We ran PET-OMAD-S (machine-learned potential) on Zr8Ga4BC3 (space group R-3m) and found that its cell volume V (hexagonal axes, Z = 3) is 801.2 Å³ and its volume per atom is 16.69 Å³.
We ran r2SCAN meta-GGA on Sr3AlAs3 (space group No. 64) and found that its cell volume (Z = 8) is 1612 Å³.